{"formula": "Ag₂CrO₂ (silver chromium oxide)", "sg": "P3̄m1, No. 164", "xc": "r²SCAN", "total magnetic moment per atom [μB per atom]": 0.6}
{"formula": "LiTi2Cl6", "sg": "C2/m", "xc": "r²SCAN+U+rVV10", "total magnetic moment per atom [μB per atom]": 0.3}
{"formula": "Sr-Y-Ga compound SrYGa", "sg": "Cmcm, No. 63", "xc": "r²SCAN", "total magnetic moment per atom [μB per atom]": 0.0}
{"formula": "Rb3V2Br9", "sg": "P63/mmc", "xc": "r²SCAN+U+rVV10", "total magnetic moment per atom [μB per atom]": 0.3}
{"formula": "Rb2MnI4", "sg": "I4/mmm", "case": "-1.5% biaxial strain in the (001) plane", "xc": "GGA-PBEsol", "total magnetic moment per atom [μB per atom]": 0.0}
{"formula": "Ti₂Fe₂Ir₂InGa", "sg": "P4̄m2, No. 115", "xc": "r²SCAN", "total magnetic moment per atom [μB per atom]": 0.0}
{"formula": "Mg₂Zn₃Sb₄O₁₅", "sg": "P3c1, No. 158", "xc": "r²SCAN", "total magnetic moment per atom [μB per atom]": 0.0}
{"formula": "CrBe₁₆Sn₇Ge₈As₃₂", "sg": "P4̄, No. 81", "xc": "r²SCAN", "total magnetic moment per atom [μB per atom]": 0.0}
{"formula": "Y-Al compound Y₅Al", "sg": "P4/mmm, No. 123", "xc": "r²SCAN", "total magnetic moment per atom [μB per atom]": 0.0}
{"formula": "Sn5S", "sg": "Pmma", "xc": "r²SCAN+rVV10", "total magnetic moment per atom [μB per atom]": 0.0}
{"formula": "MoAt₃", "sg": "P6₃/mcm, No. 193", "xc": "r²SCAN+rVV10", "total magnetic moment per atom [μB per atom]": 0.0}
{"formula": "Fe2Rh3Al", "sg": "P-3m1", "xc": "r²SCAN", "total magnetic moment per atom [μB per atom]": 1.5}